{"formula": "TbBS₃", "sg": "Pna2₁", "xc": "r2SCAN shifted to the HSE06 gap", "RI at 589 nm (along a)": 2.56, "refractive index for 589 nm light polarised parallel to the b-axis": 2.64, "real part of the refractive index for E ∥ c at 589 nm": 2.64}
{"formula": "Sr2Pd4Sn3", "sg": "Cmce", "xc": "r²SCAN", "unscreened plasma energy of the conduction electrons [eV]": 3.72, "minimum Drude plasma frequency over polarization directions [eV]": 3.64, "lowest volume plasmon energy E_p [eV]": 12.07, "−ε′/ε″ (633 nm)": 0.77, "solar-weighted absorptance of an optically thick sample [%]": 37, "visible light transmittance of a 10 nm film [%]": 42}